First-principles data

With DFT-r2SCAN, we obtain for TaNbCo2Ge2 (space group P-4m2) a cell volume per atom of 15 Å³/atom. Calculations on o-MoRuP with DFT-r2SCAN yield a cell volume per atom of 13 Å³/atom. Calculations on TiCrNi6 (space group P-6m2) with DFT-r2SCAN yield a cell volume per atom of 11 Å³/atom. Calculations on Ti3NiO (space group Cmcm) with DFT-PBEsol yield a cell volume per atom of 12 Å³/atom.